Q: What does SOGGA give for NbSn2 (I4/mcm)?
A: The cell volume V is 259.1 Å³ and the number of atoms in the cell is 12.

Q: What does GGA-PBEsol give for Na5InO4 (Pmmn)?
A: The volume of the unit cell (20 atoms) is 306.2 Å³.

Q: What does r²SCAN give for WSb2O6 (P21/c)?
A: The unit cell volume is 252.9 Å³ and the number of formula units Z is 2.

Task: estimate the r2SCAN+rVV10 result for Pb2Zr3S8 (C2/m).
Answer: cell volume V 655.2 Å³ and number of formula units Z 2

Task: estimate the MACE-MPA-0 (machine-learned potential) result for ZrCoCuSi2 (F222).
Answer: cell volume 277.5 Å³ and number of atoms in the cell 20

Task: estimate the HSE06 result for SnO2 (Ama2).
Answer: conventional cell volume 565.0 Å³ and number of formula units Z 8

Task: estimate the GFN1-xTB (tight binding) result for InB4N5 (Imm2) (remark: doubtful: it relaxed to a cell whose proportions differ from the given one's by over 8%).
Answer: volume of the unit cell (Z = 2) 156.1 Å³

Q: What does PET-MAD-S 1.6 (machine-learned potential) give for In2Al3As3P2 (Imm2)?
A: The volume of the conventional unit cell is 479.7 Å³ and the number of formula units Z is 2.

Task: estimate the HSE06 result for Cs2KMoBrF5 (I4mm).
Answer: unit cell volume (Z = 2) 489.0 Å³

Task: estimate the r²SCAN result for Mg2Zr2Pt3 (R3m).
Answer: cell volume (hexagonal axes, Z = 3) 395.6 Å³

Q: What does HSE06 give for Hf3TiN3 (R3m)?
A: The unit cell volume (hexagonal axes, Z = 3) is 263.9 Å³ and the volume per atom is 12.57 Å³.

Task: estimate the GGA-PBEsol result for HTT La2NiO4.
Answer: unit cell volume 181.7 Å³ and number of atoms in the cell 14